Q: What does r²SCAN+rVV10 give for rhombohedral VS2 (#160)?
A: The compression modulus is 49 GPa.